Calculated properties

crystal, space group, functional, result
CrAsTe, "P213, #198", r2SCAN, magnetic Curie temperature 464 K; magnetic transition temperature from mean-field theory (MFT) 596 K; θ_CW 596 K; bandwidth of spin-wave excitations 147 meV; magnon stiffness constant D 354 meV Å²; micromagnetic exchange stiffness 6.5 pJ/m
Co6Y12Sb, "Im-3, #204", r2SCAN, magnetic Curie temperature 205 K; magnetic transition temperature from mean-field theory (MFT) 350 K; θ_CW 350 K
K3CdCr2Cl9, P-3m1, r2SCAN, magnetic Curie temperature 370 K; magnetic transition temperature from mean-field theory (MFT) 618 K; θ_CW 618 K; bandwidth of spin-wave excitations 151 meV
Nb6VGa, Pm-3, r2SCAN, magnetic Curie temperature 201 K; magnetic transition temperature from mean-field theory (MFT) 288 K; θ_CW 288 K; bandwidth of spin-wave excitations 257 meV
Cr2FeBiO8, "C2/m, #12", r2SCAN, magnetic Curie temperature 246 K; magnetic transition temperature from mean-field theory (MFT) 386 K; θ_CW -199 K; magnon stiffness constant D 1050 meV Å²
FeMnSi2, "P4/mmm, #123", r2SCAN, magnetic Curie temperature 258 K; magnetic transition temperature from mean-field theory (MFT) 339 K; θ_CW 339 K; bandwidth of spin-wave excitations 381 meV
VSn2KF8, "P-1, #2", r²SCAN+U+rVV10, magnetic Curie temperature 0.37 K; magnetic transition temperature from mean-field theory (MFT) 0.77 K; θ_CW 0.77 K; bandwidth of spin-wave excitations 0.37 meV
Na2CuP4O12, C2/c, r²SCAN+U, magnetic Curie temperature 0.061 K; magnetic transition temperature from mean-field theory (MFT) 0.14 K; θ_CW 0.14 K; bandwidth of spin-wave excitations 0.13 meV; magnon stiffness constant D 0.16 meV Å²; micromagnetic exchange stiffness 0.00 pJ/m